According to G0W0 from r2SCAN (with r2SCAN's spin-orbit coupling added), rock-salt GaN has a calculated E<sub>g</sub>^dir (G0W0+SOC) of 4.16 eV and a calculated energy of the minimum direct gap above E<sub>g</sub> in G₀W₀ with SO coupling of 2.22 eV.